{"compound": "CuInW2O8", "space_group": "C2/c, No. 15", "system": "Cu antisite on the In site", "method": "r²SCAN with HSE06 band edges", "remark": "further charges may be stable", "zero-phonon transition energy for electron capture by the q = -1 defect [eV]": 1.17, "lattice reorganization energy λ (e⁻ capture, initial q = -1) [eV]": 0.23, "mean phonon energy ħω for electron capture at q = -1 [meV]": 62, "lower limit on the Huang–Rhys factor for electron capture by a center of charge -1": 3.7, "classical ΔE_b for nonradiative electron capture at charge -1 [eV]": 0.98, "emission maximum assuming radiative electron capture by a center of charge -1 [eV]": 0.94}
{"compound": "AlTaO4", "space_group": "I4_1md, No. 109", "system": "Cl substitutional on O, at (0, 0.2, 0.25) on the 8b Wyckoff position", "method": "r²SCAN with HSE06 band edges", "remark": "further charges may be stable", "ZPL for capture of a valence-band hole (initial charge state 0) [eV]": 3.55, "lattice relaxation energy for hole capture by the 0 charge state [eV]": 1.03, "average phonon energy for hole capture in charge state 0 [meV]": 67, "lower-bound Huang-Rhys factor for capture of a hole by the defect with charge 0": 15.2, "classical barrier for nonradiative hole capture in charge state 0 [eV]": 1.56, "peak emission energy E_em for hole capture at charge 0 (if radiative) [eV]": 2.53}
{"compound": "Sr3As4", "space_group": "Fdd2, No. 43", "system": "C substitutional on As, at (0.09, 0.5, 0.0) on the 16b Wyckoff position", "method": "r²SCAN+rVV10 with HSE06 band edges", "ZPL for capture of a valence-band hole (initial charge state -1) [eV]": 0.93, "lattice relaxation energy for hole capture by the -1 charge state [eV]": 0.36, "average phonon energy for hole capture in charge state -1 [meV]": 27, "lower-bound Huang-Rhys factor for capture of a hole by the defect with charge -1": 13.5, "classical barrier for nonradiative hole capture in charge state -1 [eV]": 0.23, "peak emission energy E_em for hole capture at charge -1 (if radiative) [eV]": 0.58}
{"compound": "BaBiSbO6", "space_group": "P-31c, No. 163", "system": "K substitutional on Ba", "method": "r²SCAN with HSE06 band edges", "remark": "further charges may be stable", "zero-phonon transition energy for electron capture by the q = 0 defect [eV]": 2.29, "lattice reorganization energy λ (e⁻ capture, initial q = 0) [eV]": 1.05, "mean phonon energy ħω for electron capture at q = 0 [meV]": 49, "lower limit on the Huang–Rhys factor for electron capture by a center of charge 0": 21.5, "classical ΔE_b for nonradiative electron capture at charge 0 [eV]": 0.36, "emission maximum assuming radiative electron capture by a center of charge 0 [eV]": 1.23}
{"compound": "2H-WSe2", "space_group": "P6_3/mmc, No. 194", "system": "H interstitial", "method": "r²SCAN+rVV10 with HSE06 band edges", "ZPL for capture of a valence-band hole (initial charge state 0) [eV]": 1.16, "lattice relaxation energy for hole capture by the 0 charge state [eV]": 0.19, "average phonon energy for hole capture in charge state 0 [meV]": 27, "lower-bound Huang-Rhys factor for capture of a hole by the defect with charge 0": 6.9, "classical barrier for nonradiative hole capture in charge state 0 [eV]": 1.28, "peak emission energy E_em for hole capture at charge 0 (if radiative) [eV]": 0.98}
{"compound": "PtOF2", "space_group": "Pca2_1, No. 29", "system": "interstitial Pt", "method": "r²SCAN+rVV10 with HSE06 band edges", "remark": "further charges may be stable", "zero-phonon transition energy for electron capture by the q = +3 defect [eV]": 1.96, "lattice reorganization energy λ (e⁻ capture, initial q = +3) [eV]": 0.45, "mean phonon energy ħω for electron capture at q = +3 [meV]": 29, "lower limit on the Huang–Rhys factor for electron capture by a center of charge +3": 15.5, "classical ΔE_b for nonradiative electron capture at charge +3 [eV]": 1.24, "emission maximum assuming radiative electron capture by a center of charge +3 [eV]": 1.50}
{"compound": "Ba2LaNbO6", "space_group": "C2/m, No. 12", "system": "F substitutional on O, 4i site at (0.27, 0, 0.2)", "method": "r²SCAN with HSE06 band edges", "remark": "further charges may be stable", "ZPL for capture of a valence-band hole (initial charge state 0) [eV]": 4.22, "lattice relaxation energy for hole capture by the 0 charge state [eV]": 0.88, "average phonon energy for hole capture in charge state 0 [meV]": 81, "lower-bound Huang-Rhys factor for capture of a hole by the defect with charge 0": 11.0, "classical barrier for nonradiative hole capture in charge state 0 [eV]": 3.14, "peak emission energy E_em for hole capture at charge 0 (if radiative) [eV]": 3.33}
{"compound": "Rb3GePSe7", "space_group": "P-1, No. 2", "system": "I substitutional on Se, 2i site at (0.47, 0.48, 0.7)", "method": "r²SCAN+rVV10 with HSE06 band edges", "ZPL for capture of a valence-band hole (initial charge state -1) [eV]": 1.34, "lattice relaxation energy for hole capture by the -1 charge state [eV]": 0.46, "average phonon energy for hole capture in charge state -1 [meV]": 17, "lower-bound Huang-Rhys factor for capture of a hole by the defect with charge -1": 27.1, "classical barrier for nonradiative hole capture in charge state -1 [eV]": 0.42, "peak emission energy E_em for hole capture at charge -1 (if radiative) [eV]": 0.88}
{"compound": "cubic Sc2O3", "system": "H substitutional on O", "method": "DFT-HSE06", "ZPL for capture of a valence-band hole (initial charge state 0) [eV]": 5.11, "lattice relaxation energy for hole capture by the 0 charge state [eV]": 0.94, "average phonon energy for hole capture in charge state 0 [meV]": 70, "lower-bound Huang-Rhys factor for capture of a hole by the defect with charge 0": 13.4, "classical barrier for nonradiative hole capture in charge state 0 [eV]": 4.61, "peak emission energy E_em for hole capture at charge 0 (if radiative) [eV]": 4.17}
{"compound": "corundum-type Mg4Ta2O9", "space_group": "P-3c1, No. 165", "system": "Al substitutional on Mg, 4d site at (1/3, 2/3, 0.31)", "method": "r²SCAN with HSE06 band edges", "remark": "further charges may be stable", "ZPL for capture of a valence-band hole (initial charge state 0) [eV]": 4.85, "lattice relaxation energy for hole capture by the 0 charge state [eV]": 1.24, "average phonon energy for hole capture in charge state 0 [meV]": 72, "lower-bound Huang-Rhys factor for capture of a hole by the defect with charge 0": 17.3, "classical barrier for nonradiative hole capture in charge state 0 [eV]": 2.65, "peak emission energy E_em for hole capture at charge 0 (if radiative) [eV]": 3.62}
{"compound": "β-Ga2O3", "space_group": "C2/m, No. 12", "system": "Cu interstitial", "method": "r²SCAN with HSE06 band edges", "zero-phonon transition energy for electron capture by the q = +2 defect [eV]": 2.90, "lattice reorganization energy λ (e⁻ capture, initial q = +2) [eV]": 1.08, "mean phonon energy ħω for electron capture at q = +2 [meV]": 57, "lower limit on the Huang–Rhys factor for electron capture by a center of charge +2": 18.8, "classical ΔE_b for nonradiative electron capture at charge +2 [eV]": 0.76, "emission maximum assuming radiative electron capture by a center of charge +2 [eV]": 1.82}
{"compound": "MgTi2O2(PO4)2", "space_group": "P21/c", "system": "F on O's site, site 4e at 0.23 0.16 1.0", "method": "r²SCAN with HSE06 band edges", "remark": "further charges may be stable; Its formation energy is below zero at every Fermi level, so either the crystal takes up this defect in bulk, or a competing phase that would limit it isn't listed", "ZPL for capture of a valence-band hole (initial charge state 0) [eV]": 3.50, "lattice relaxation energy for hole capture by the 0 charge state [eV]": 1.02, "average phonon energy for hole capture in charge state 0 [meV]": 96, "lower-bound Huang-Rhys factor for capture of a hole by the defect with charge 0": 10.6, "classical barrier for nonradiative hole capture in charge state 0 [eV]": 1.51, "peak emission energy E_em for hole capture at charge 0 (if radiative) [eV]": 2.48}
{"compound": "Ba4Hf3O10", "space_group": "I4/mmm", "system": "Nb on Hf's site, site 2a at 0 0 0", "method": "r²SCAN with HSE06 band edges", "ZPL for capture of a valence-band hole (initial charge state 0) [eV]": 4.00, "lattice relaxation energy for hole capture by the 0 charge state [eV]": 0.91, "average phonon energy for hole capture in charge state 0 [meV]": 81, "lower-bound Huang-Rhys factor for capture of a hole by the defect with charge 0": 11.2, "peak emission energy E_em for hole capture at charge 0 (if radiative) [eV]": 3.09}
{"compound": "α-Si3N4", "system": "Fe interstitial", "method": "DFT-HSE06", "remark": "further charges may be stable", "zero-phonon transition energy for electron capture by the q = +2 defect [eV]": 4.21, "lattice reorganization energy λ (e⁻ capture, initial q = +2) [eV]": 0.65, "mean phonon energy ħω for electron capture at q = +2 [meV]": 79, "classical ΔE_b for nonradiative electron capture at charge +2 [eV]": 4.86, "emission maximum assuming radiative electron capture by a center of charge +2 [eV]": 3.56, "emission linewidth at 300 K for electron capture by the +2 charge state [eV]": 0.56}
{"compound": "Sr2O(CN2)", "space_group": "R-3m, No. 166", "system": "interstitial Sr", "method": "r²SCAN with HSE06 band edges", "remark": "further charges may be stable", "ZPL for capture of a valence-band hole (initial charge state +1) [eV]": 2.85, "lattice relaxation energy for hole capture by the +1 charge state [eV]": 0.65, "average phonon energy for hole capture in charge state +1 [meV]": 55, "peak emission energy E_em for hole capture at charge +1 (if radiative) [eV]": 2.20}
{"compound": "clinopyroxene ZnSiO3", "space_group": "C2/c", "system": "Al on Si's site", "method": "r²SCAN with HSE06 band edges", "remark": "further charges may be stable", "zero-phonon transition energy for electron capture by the q = 0 defect [eV]": 3.88, "lattice reorganization energy λ (e⁻ capture, initial q = 0) [eV]": 1.14, "mean phonon energy ħω for electron capture at q = 0 [meV]": 64, "lower limit on the Huang–Rhys factor for electron capture by a center of charge 0": 18.0, "classical ΔE_b for nonradiative electron capture at charge 0 [eV]": 1.64, "emission maximum assuming radiative electron capture by a center of charge 0 [eV]": 2.74}
{"compound": "CsMgH3", "space_group": "R-3m, No. 166", "system": "interstitial Mg", "method": "r²SCAN with HSE06 band edges", "remark": "further charges may be stable", "ZPL for capture of a valence-band hole (initial charge state +1) [eV]": 2.65, "lattice relaxation energy for hole capture by the +1 charge state [eV]": 0.87, "average phonon energy for hole capture in charge state +1 [meV]": 98, "classical barrier for nonradiative hole capture in charge state +1 [eV]": 0.92, "peak emission energy E_em for hole capture at charge +1 (if radiative) [eV]": 1.78, "PL band width W(300 K) for hole capture by the +1 state [eV]": 0.70}
{"compound": "tetragonal SrHfO3", "space_group": "I4/mcm", "system": "interstitial O", "method": "r²SCAN with HSE06 band edges", "remark": "further charges may be stable; The perfect crystal gains by a distortion that a defect or a carrier set off in another calculation, so it is probably unstable at 0 K, and these numbers are for the undistorted form", "zero-phonon transition energy for electron capture by the q = 0 defect [eV]": 3.24, "lattice reorganization energy λ (e⁻ capture, initial q = 0) [eV]": 3.42}
{"compound": "In6WO12", "space_group": "R-3, No. 148", "system": "interstitial O", "method": "r²SCAN with HSE06 band edges", "zero-phonon transition energy for electron capture by the q = -1 defect [eV]": 1.89, "lattice reorganization energy λ (e⁻ capture, initial q = -1) [eV]": 1.32, "mean phonon energy ħω for electron capture at q = -1 [meV]": 58, "lower limit on the Huang–Rhys factor for electron capture by a center of charge -1": 22.7, "classical ΔE_b for nonradiative electron capture at charge -1 [eV]": 0.06}
{"compound": "baddeleyite-type TiO2", "space_group": "P2_1/c, No. 14", "system": "Al substitutional on Ti", "method": "r²SCAN with HSE06 band edges", "zero-phonon transition energy for electron capture by the q = 0 defect [eV]": 3.30, "lattice reorganization energy λ (e⁻ capture, initial q = 0) [eV]": 0.70, "mean phonon energy ħω for electron capture at q = 0 [meV]": 67, "lower limit on the Huang–Rhys factor for electron capture by a center of charge 0": 10.5, "classical ΔE_b for nonradiative electron capture at charge 0 [eV]": 2.45, "emission maximum assuming radiative electron capture by a center of charge 0 [eV]": 2.61}
{"compound": "LaRhO3", "space_group": "Pnma, No. 62", "system": "Cl substitutional on O, crystallographic site 8d, x/a = 0.2, y/b = 0.55, z/c = 0.7", "method": "r²SCAN with HSE06 band edges", "ZPL for capture of a valence-band hole (initial charge state 0) [eV]": 1.64, "lattice relaxation energy for hole capture by the 0 charge state [eV]": 0.23, "average phonon energy for hole capture in charge state 0 [meV]": 45, "lower-bound Huang-Rhys factor for capture of a hole by the defect with charge 0": 5.1, "peak emission energy E_em for hole capture at charge 0 (if radiative) [eV]": 1.41}
{"compound": "Ca3BN3", "space_group": "P4/mmm, No. 123", "system": "missing N atom, 1c site (0.5, 0.5, 0)", "method": "r²SCAN with HSE06 band edges", "remark": "further charges may be stable", "ZPL for capture of a valence-band hole (initial charge state +1) [eV]": 0.88, "lattice relaxation energy for hole capture by the +1 charge state [eV]": 0.45, "average phonon energy for hole capture in charge state +1 [meV]": 48, "lower-bound Huang-Rhys factor for capture of a hole by the defect with charge +1": 9.5, "classical barrier for nonradiative hole capture in charge state +1 [eV]": 0.10, "peak emission energy E_em for hole capture at charge +1 (if radiative) [eV]": 0.43}
{"compound": "AlVO4", "space_group": "C2/m", "system": "Mo on V's site", "method": "r²SCAN with HSE06 band edges", "remark": "further charges may be stable", "ZPL for capture of a valence-band hole (initial charge state 0) [eV]": 3.05, "lattice relaxation energy for hole capture by the 0 charge state [eV]": 0.72, "average phonon energy for hole capture in charge state 0 [meV]": 88, "lower-bound Huang-Rhys factor for capture of a hole by the defect with charge 0": 8.1, "peak emission energy E_em for hole capture at charge 0 (if radiative) [eV]": 2.34}
{"compound": "corundum-type Mg4Nb2O9", "system": "Dy substitutional on Mg, 4d site at (1/3, 2/3, 0.31)", "method": "r²SCAN with HSE06 band edges", "remark": "further charges may be stable", "ZPL for capture of a valence-band hole (initial charge state 0) [eV]": 4.33, "lattice relaxation energy for hole capture by the 0 charge state [eV]": 1.08, "average phonon energy for hole capture in charge state 0 [meV]": 76, "lower-bound Huang-Rhys factor for capture of a hole by the defect with charge 0": 14.2, "classical barrier for nonradiative hole capture in charge state 0 [eV]": 2.44, "peak emission energy E_em for hole capture at charge 0 (if radiative) [eV]": 3.25}